Computed values

Compound  Symmetry  Functional  Volume of the unit cell [Å³]  Number of formula units Z
1T-HfS2  P-3m1  optB88-vdW  66.88  1